First-principles data

r2SCAN with spin–orbit coupling predicts that positive charge carriers (holes) in strontium borohydride in Pbcn has a Seebeck coefficient at 900 K (doping 1e+18 per cm³) of 764 μV/K, a Seebeck coefficient at 900 K (doping 1e+19 per cm³) of 566 μV/K, a Seebeck coefficient at 900 K (doping 1e+20 per cm³) of 369 μV/K and a Seebeck coefficient at 900 K (doping 1e+21 per cm³) of 184 μV/K.
r²SCAN gives YPd5Au2 in I4/mmm a unscreened plasma energy of free electrons of 3.97 eV, a plasmonic quality −ε1/ε2 at 633 nm of 0.20, a sunlight absorbed by an opaque piece of 40 %, a daylight through a 10 nm film of 24 %, a width of hyperbolic range of 0.00 eV and a mean interband ε2 from 800 to 2500 nm of 42.
TASK gives C2H6N10O2 in P-1 (+2% equibiaxial strain in (001)) (remark: doubtful) an electron effective mass of 6.07 m_e.
HSE06 with spin–orbit coupling predicts that electrons in Cu2HgSnSe2S2 in Fmm2 has a Seebeck coefficient at 300 K (doping 1e+18 per cm³) of -198 μV/K, a Seebeck coefficient at 300 K (doping 1e+19 per cm³) of -68 μV/K and a Seebeck coefficient at 300 K (doping 1e+20 per cm³) of -25 μV/K.